FeRu (space group R-3m) / MS2 (remark: not the ground state) / magnetic moment per formula unit: 2.05 μB
Mg2MnO6W (space group R3) / r2SCAN+U / magnetic moment per formula unit: 0.00 μB
CoNiPdRu (space group Pmmm) / r²SCAN (remark: another spin order may be lower) / magnetic moment per formula unit: 5.44 μB
Ge3Mo5 (space group P6_3/mcm) / LDA / magnetic moment per formula unit: 0.00 μB
alpha-MnMoO4 / r2SCAN+U / magnetic moment per formula unit: 0.00 μB
AsSe2 (space group P21) / r2SCAN+rVV10 / magnetic moment per formula unit: 0.00 μB
Fe3MnO8Zn2 (space group C2/m) / r2SCAN+U (remark: the magnetic order is undecided) / magnetic moment per formula unit: 11.00 μB
Co4FeGa8Ru (space group P4/mmm) / GGA-PBEsol (remark: another spin order may be lower) / magnetic moment per formula unit: 0.65 μB
Cr4ZnC2As (space group P-6m2) / r²SCAN / magnetic moment per formula unit: 0.00 μB
GaTe4Y5 (space group P-1) / r2SCAN+rVV10 / magnetic moment per formula unit: 0.00 μB
Gd2MoO2 (space group I4/mmm) / GGA-PBEsol (remark: another spin order may be lower) / magnetic moment per formula unit: 17.83 μB
AgAlF6 (space group R-3) / r²SCAN / magnetic moment per formula unit: 2.0 μB
CaHf4N6 (space group Cmcm) / PBE0 / magnetic moment per formula unit: 0.00 μB
Br4KSb (space group P2/c) / r2SCAN+rVV10 / magnetic moment per formula unit: 0.00 μB
BaN2Zr (space group R-3m) / r²SCAN / magnetic moment per formula unit: 0.00 μB
Co4Rh4W (space group Cm) / GGA-PBEsol (remark: another spin order may be lower) / magnetic moment per formula unit: 5.46 μB
Mg3Nb2O8 (space group Cmce) / r2SCAN+rVV10 / magnetic moment per formula unit: 0.00 μB
NO3Rb2SrTa (space group Pc) / r2SCAN+rVV10 / magnetic moment per formula unit: 0.00 μB
CeSbTe (space group P4/nmm) / LDA (remark: other calculations of this phase find no net moment) / magnetic moment per formula unit: 0.58 μB
GeKO5Ta (space group C2/c) / r²SCAN / magnetic moment per formula unit: 0.00 μB
In3La2Sn3 (space group P4mm) / r²SCAN / magnetic moment per formula unit: 0.00 μB
MnCo2Ge (space group I4/mmm) / GGA-PBEsol (remark: another spin order may be lower) / magnetic moment per formula unit: 5.0 μB
BiCs3Te3 (space group C2/c) / r2SCAN+rVV10 / magnetic moment per formula unit: 0.00 μB
Ni6Y2Zn11 (space group R-3m) / r²SCAN / magnetic moment per formula unit: 0.00 μB